Calculated properties

At the an optimally tuned hybrid (PBE-based, with a spin-orbit correction) level, ordered Mg0.25Zn0.75Se (I-42m, no. 121) shows a min. direct gap minus E_g (optimally tuned hybrid DFT) of 0.00 eV. According to an optimally tuned hybrid (PBE-based, with a spin-orbit correction), Sr2Ta2O7 (Cmcm) has a min. direct gap minus E_g (optimally tuned hybrid DFT) of 0.00 eV. According to an optimally tuned hybrid (PBE-based, with a spin-orbit correction), InY3N4 (I4/mmm, no. 139) has a min. direct gap minus E_g (optimally tuned hybrid DFT) of 0.00 eV. According to an optimally tuned hybrid (PBE-based), coesite (silica) (C2/c, no. 15) has a min. direct gap minus E_g (optimally tuned hybrid DFT) of 0.20 eV, a tuned short-range Hartree–Fock exchange fraction of 39.5 % and a spread of the Wannier function used for tuning of 1.36 Å². According to an optimally tuned hybrid (PBE-based, with a spin-orbit correction), Cd4Hg2Tl2Te7 (Cm, no. 8) has a min. direct gap minus E_g (optimally tuned hybrid DFT) of 0.02 eV.